Simulation summary

r2SCAN+rVV10 predicts that the Sr-Mg-In compound SrMgIn3 [I-4m2] has an energy of formation of -0.44 eV/atom.

TM gives the barium scandium oxide Ba2Sc2O5 [P4/mmm] an energy of formation of -3.23 eV/atom.

r²SCAN predicts that lanthanum metaborate [C2] has an energy of formation of -2.93 eV/atom.

r²SCAN predicts that Zr2MoAu [P4/mmm] has an energy of formation of -0.37 eV/atom.

r²SCAN gives the lanthanum cerium nitride La2CeN3 [C2/c] an energy of formation of -1.59 eV/atom.

r²SCAN predicts that the Ca-Y-Sn compound CaYSn2 [Amm2] has an energy of formation of -0.77 eV/atom.

r²SCAN gives the Ti-Fe-Co compound TiFeCo2 [Fm-3m] an energy of formation of -0.31 eV/atom.

r2SCAN+rVV10 gives Cl5La5O13ThW2 [P-1] an energy of formation of -3.30 eV/atom.

DFT-LDA predicts that Mo2VTe6 [C2/m] (remark: doubtful: it includes the strain energy of another functional's geometry) has an energy of formation of -0.21 eV/atom.

r²SCAN predicts that Lu3TiSn2N2 [P3m1] has an energy of formation of -1.23 eV/atom.

MS1 predicts that UIrSi2 [Immm] (remark: doubtful: it includes the strain energy of another functional's geometry) has an energy of formation of -0.44 eV/atom.

r²SCAN gives the yttrium rhodium iridium silicide Y2RhIrSi4 [Amm2] an energy of formation of -0.99 eV/atom.

r²SCAN predicts that Nb3C2N [Immm] has an energy of formation of -0.89 eV/atom.

vdW-DF3-opt2 predicts that the magnesium cadmium iodide MgCdI2 [P63/mmc] has an energy of formation of -0.86 eV/atom.

r2SCAN+rVV10 predicts that K3NdP2S8 [P21/c] has an energy of formation of -1.26 eV/atom.

r²SCAN predicts that Mg2ZnO3 [Cmc21] has an energy of formation of -2.51 eV/atom.

r²SCAN predicts that the Y-Fe compound Y5Fe [C2/m] has an energy of formation of 0.12 eV/atom.

r²SCAN predicts that CaPtGeO6 [P-31c] has an energy of formation of -1.53 eV/atom.

r2SCAN+rVV10 predicts that BaAgBSe3 [C2/m] has an energy of formation of -0.90 eV/atom.

r2SCAN+rVV10 predicts that Mo2Se3Te3Ti [P3m1] has an energy of formation of -0.49 eV/atom.

WC predicts that the potassium lanthanum ruthenium oxide K2LaRuO6 [Fm-3m] has an energy of formation of -1.78 eV/atom.

GGA-PBEsol gives the actinium tantalum oxide AcTaO4 [Cmc21] an energy of formation of -3.30 eV/atom.

MS-PBEl predicts that the Ti-Cd compound Ti3Cd [P63/mmc] (remark: doubtful: it includes the strain energy of another functional's geometry) has an energy of formation of 0.03 eV/atom.

r²SCAN predicts that the silver indium oxide Ag3InO6 [R-3m] has an energy of formation of -0.39 eV/atom.